{"compound": "Zr2CS", "space_group": "R3m", "method": "r²SCAN", "L*": 70, "a* value": 2, "color parameter b*": 7, "C*": 8}
{"compound": "YAsS", "space_group": "Pnma", "method": "r²SCAN", "L*": 73, "a* value": 2, "color parameter b*": 8, "C*": 9}